At the PET-OMAD-S (machine-learned potential) level, P2Se3 (P21/m, no. 11) shows a lowest zone-center optical phonon frequency (negative if imaginary) of 72.14 cm-1.